{"formula": "tetragonal CuGaGe2La", "sg": "I-4m2", "xc": "DFT-r2SCAN", "electrons per atom (filled shells, Ge 4p)": 2.9, "band centre from the Fermi level (filled shells, Ge 4p) [eV]": -3.47}
{"formula": "monoclinic Ga3In6Zn", "sg": "P21/c", "xc": "DFT-r2SCAN", "electrons per atom (filled shells, Ga 4s)": 1.2, "band centre from the Fermi level (filled shells, Ga 4s) [eV]": -5.85, "electrons per atom (filled shells, Ga 4p)": 2.1, "band centre from the Fermi level (filled shells, Ga 4p) [eV]": -3.46}
{"formula": "Ni2Au2In", "sg": "P4/mbm", "xc": "DFT-r2SCAN", "electrons per atom (filled shells, In 5p)": 2.3, "band centre from the Fermi level (filled shells, In 5p) [eV]": -3.97}
{"formula": "rhombohedral BiCs2Cu3F12", "sg": "R-3m", "xc": "r2SCAN+U", "electrons per atom (filled shells, Cs 5p)": 6.0, "band centre from the valence band top (filled shells, Cs 5p) [eV]": -6.37, "electrons per atom (filled shells, Bi 6s)": 1.5, "band centre from the valence band top (filled shells, Bi 6s) [eV]": -8.14, "electrons per atom (filled shells, Bi 6p)": 0.9, "band centre from the valence band top (filled shells, Bi 6p) [eV]": -4.98}